Computed values

| Formula | Symmetry | Method | Result |
|---|---|---|---|
| AuCu<sub>4</sub>Ti | F-43m | r2SCAN | ε<sub>2</sub> at 3 eV excluding the intraband (Drude) term 15; ε<sub>2</sub> at 5 eV excluding the intraband (Drude) term 5.6 |
| NiSc<sub>6</sub>Si<sub>2</sub> | P-62m | r2SCAN | ε<sub>2</sub> at 3 eV excluding the intraband (Drude) term 12; ε<sub>2</sub> at 5 eV excluding the intraband (Drude) term 7.2 |
| Ga<sub>3</sub>Mg<sub>2</sub>Pt<sub>2</sub> | C2/m | r2SCAN | ε<sub>2</sub> at 3 eV excluding the intraband (Drude) term 14; ε<sub>2</sub> at 5 eV excluding the intraband (Drude) term 6.2 |
| GaPt<sub>3</sub>Sn<sub>4</sub>Y<sub>2</sub> | P-4m2 | r2SCAN | ε<sub>2</sub> at 3 eV excluding the intraband (Drude) term 15; ε<sub>2</sub> at 5 eV excluding the intraband (Drude) term 7.8 |
| Ta5Nb6Pt | Immm | r2SCAN | ε<sub>2</sub> at 3 eV excluding the intraband (Drude) term 16; ε<sub>2</sub> at 5 eV excluding the intraband (Drude) term 17 |
| GaHfPd | P-62m | r2SCAN | ε<sub>2</sub> at 0.5 eV excluding the intraband (Drude) term 5.8; ε<sub>2</sub> at 0.75 eV excluding the intraband (Drude) term 16; ε<sub>2</sub> at 1 eV excluding the intraband (Drude) term 33; ε<sub>2</sub> at 1.25 eV excluding the intraband (Drude) term 28; ε<sub>2</sub> at 1.5 eV excluding the intraband (Drude) term 26; ε<sub>2</sub> at 2 eV excluding the intraband (Drude) term 24 |
| MgScZr<sub>6</sub> | Amm2 | r2SCAN | ε<sub>2</sub> at 0.5 eV excluding the intraband (Drude) term 86; ε<sub>2</sub> at 0.75 eV excluding the intraband (Drude) term 59; ε<sub>2</sub> at 1 eV excluding the intraband (Drude) term 49; ε<sub>2</sub> at 1.25 eV excluding the intraband (Drude) term 35; ε<sub>2</sub> at 1.5 eV excluding the intraband (Drude) term 26; ε<sub>2</sub> at 2 eV excluding the intraband (Drude) term 24 |
| Zr3Zn2Al3 | Cmcm | r2SCAN | ε<sub>2</sub> at 3 eV excluding the intraband (Drude) term 13; ε<sub>2</sub> at 5 eV excluding the intraband (Drude) term 13 |
| CuPt<sub>8</sub>Y<sub>3</sub> | R3m | r2SCAN | ε<sub>2</sub> at 3 eV excluding the intraband (Drude) term 12; ε<sub>2</sub> at 5 eV excluding the intraband (Drude) term 6.6 |
| SrMg2In4 | I4/mmm | r2SCAN | ε<sub>2</sub> at 3 eV excluding the intraband (Drude) term 11; ε<sub>2</sub> at 5 eV excluding the intraband (Drude) term 2.3 |
| Ga<sub>2</sub>PdRh<sub>4</sub>Sc | P4/mmm | r2SCAN | ε<sub>2</sub> at 3 eV excluding the intraband (Drude) term 16; ε<sub>2</sub> at 5 eV excluding the intraband (Drude) term 9.3 |
| Y2RuPt | P4/mmm | r2SCAN | ε<sub>2</sub> at 3 eV excluding the intraband (Drude) term 9.6; ε<sub>2</sub> at 5 eV excluding the intraband (Drude) term 8.9 |
| SrCa2Rh | Cmcm | r2SCAN | ε<sub>2</sub> at 0.5 eV excluding the intraband (Drude) term 38; ε<sub>2</sub> at 0.75 eV excluding the intraband (Drude) term 32; ε<sub>2</sub> at 1 eV excluding the intraband (Drude) term 29; ε<sub>2</sub> at 1.25 eV excluding the intraband (Drude) term 21; ε<sub>2</sub> at 1.5 eV excluding the intraband (Drude) term 16; ε<sub>2</sub> at 2 eV excluding the intraband (Drude) term 12 |
| Au<sub>3</sub>FeTi<sub>8</sub> | P4/mmm | r2SCAN | ε<sub>2</sub> at 0.5 eV excluding the intraband (Drude) term 52; ε<sub>2</sub> at 0.75 eV excluding the intraband (Drude) term 42; ε<sub>2</sub> at 1 eV excluding the intraband (Drude) term 34; ε<sub>2</sub> at 1.25 eV excluding the intraband (Drude) term 31; ε<sub>2</sub> at 1.5 eV excluding the intraband (Drude) term 33; ε<sub>2</sub> at 2 eV excluding the intraband (Drude) term 31 |
| In<sub>2</sub>Mg<sub>2</sub>Zn | Amm2 | r2SCAN | ε<sub>2</sub> at 3 eV excluding the intraband (Drude) term 6.3; ε<sub>2</sub> at 5 eV excluding the intraband (Drude) term 1.3 |
| Pt3IrS8 | R-3m | r²SCAN+rVV10 | ε<sub>2</sub> at 0.5 eV excluding the intraband (Drude) term 21; ε<sub>2</sub> at 0.75 eV excluding the intraband (Drude) term 9.9; ε<sub>2</sub> at 1 eV excluding the intraband (Drude) term 4.3; ε<sub>2</sub> at 1.25 eV excluding the intraband (Drude) term 4.4; ε<sub>2</sub> at 1.5 eV excluding the intraband (Drude) term 5.8; ε<sub>2</sub> at 2 eV excluding the intraband (Drude) term 7.2 |
| BaCuGe | P-6m2 | r2SCAN | ε<sub>2</sub> at 3 eV excluding the intraband (Drude) term 4.5; ε<sub>2</sub> at 5 eV excluding the intraband (Drude) term 6.9 |
| ScTe<sub>3</sub> | Cmcm | r²SCAN+rVV10 | ε<sub>2</sub> at 3 eV excluding the intraband (Drude) term 12; ε<sub>2</sub> at 5 eV excluding the intraband (Drude) term 4.9 |
| CoMoZn<sub>2</sub> | P4mm | r2SCAN | ε<sub>2</sub> at 3 eV excluding the intraband (Drude) term 30; ε<sub>2</sub> at 5 eV excluding the intraband (Drude) term 8.9 |
| Ge<sub>2</sub>MgPr<sub>2</sub> | P4/mbm | r2SCAN | ε<sub>2</sub> at 3 eV excluding the intraband (Drude) term 17; ε<sub>2</sub> at 5 eV excluding the intraband (Drude) term 7.3 |
| MoNi2Si2 | P4/mbm | r2SCAN | ε<sub>2</sub> at 3 eV excluding the intraband (Drude) term 22; ε<sub>2</sub> at 5 eV excluding the intraband (Drude) term 12 |
| Zr2Mn | P-3m1 | r2SCAN | ε<sub>2</sub> at 0.5 eV excluding the intraband (Drude) term 102; ε<sub>2</sub> at 0.75 eV excluding the intraband (Drude) term 71; ε<sub>2</sub> at 1 eV excluding the intraband (Drude) term 53; ε<sub>2</sub> at 1.25 eV excluding the intraband (Drude) term 46; ε<sub>2</sub> at 1.5 eV excluding the intraband (Drude) term 32; ε<sub>2</sub> at 2 eV excluding the intraband (Drude) term 21 |
| B<sub>3</sub>Nb<sub>4</sub>Sn | P6<sub>3</sub>/mmc | r2SCAN | ε<sub>2</sub> at 3 eV excluding the intraband (Drude) term 19; ε<sub>2</sub> at 5 eV excluding the intraband (Drude) term 13 |
| Ag<sub>3</sub>Al<sub>8</sub>Sr<sub>3</sub> | Immm | r2SCAN | ε<sub>2</sub> at 0.5 eV excluding the intraband (Drude) term 21; ε<sub>2</sub> at 0.75 eV excluding the intraband (Drude) term 26; ε<sub>2</sub> at 1 eV excluding the intraband (Drude) term 39; ε<sub>2</sub> at 1.25 eV excluding the intraband (Drude) term 34; ε<sub>2</sub> at 1.5 eV excluding the intraband (Drude) term 32; ε<sub>2</sub> at 2 eV excluding the intraband (Drude) term 25 |